At the PBEsol level, Zr2Ir2FeNiAl2 (P-4m2, tetragonal) shows a DOS near E_F (about ±0.4 eV) of 0.523 states/eV per atom, a spin polarisation near the Fermi level of 15.18 % and a maximum atom-resolved spin moment of 0.317 μB.
According to r2SCAN+rVV10, β-Na2U2O7 has a magnetization M of 0.0 μB per atom.
At the r²SCAN level, RhIr2 (P4/mmm, tetragonal) shows a plasma frequency of 9.20 eV, a root-mean-square Fermi velocity of 6.85 ×10⁵ m/s, a ρ·λ of 4.18 ×10⁻¹⁶ Ω m², a minimum plasma frequency of 8.50 eV, a maximum Drude plasma frequency of 9.54 eV and a resistivity–mean free path product along the best axis of 3.89 ×10⁻¹⁶ Ω m².
At the r2SCAN+U+rVV10 level, CoHfSnO6 (P-31c, trigonal) shows a calculated energy band gap of 1.4 eV.
According to r2SCAN+U, MgFeF5 (C2/c, monoclinic) has a splitting between the top valence band and the next same-spin band of 0.02 eV.
At the r2SCAN+rVV10 level, C10H9ClN2O (P-1) shows an E_hull of 279 meV atom⁻¹, a cohesion energy of 4.97 eV/atom and a volumetric mass density of 1.57 g/cm³.
According to r²SCAN, ZrTiCoPd (P4mm, tetragonal) has a μ_0M of 0.15 T and a spin polarization at the Fermi level of 27 %.
At the r²SCAN level, TlSrSCl (R3m, rhombohedral) shows a wavenumber of the lowest-lying optical phonon at the Brillouin zone centre (negative if imaginary) of 49.25 cm⁻¹, a lattice thermal conductivity at room temperature, averaged over x, y and z of 1.458 W/(m·K), a lattice thermal conductivity perpendicular to the c axis at room temperature of 1.873 W/(m·K), a κ_L along the c axis at room temperature of 0.627 W/(m·K) and a direction-averaged lattice contribution to the thermal conductivity at room temperature with every element isotopically pure of 1.463 W/(m·K).
According to PBEsol, CaTl2SiSe4 (I-42m, tetragonal) (remark: doubtful) has a static dielectric constant of 24.
According to r²SCAN, Sc3Ru3Ge2P (P-62m, hexagonal) has an elastic tensor component C11 of 302 GPa, an elastic tensor component C12 of 102 GPa, an elastic tensor component C13 of 107 GPa, an elastic tensor component C33 of 249 GPa and an elastic tensor component C44 of 115 GPa.
According to r2SCAN with HSE06 band edges, Se replacing As in ZrCuSiAs-type LaZnAsO (P4/nmm, tetragonal) has a transition level ε(+/0) measured from the VBM of 1.30 eV and a transition level ε(+/0) measured down from the CBM of 0.01 eV.
At the r²SCAN level, HfGe2 (Immm, orthorhombic) shows a volumetric mass density of 9.92 g/cm³, a cohesion energy of 5.10 eV/atom and a density of states at the Fermi level of 0.286 per eV per atom.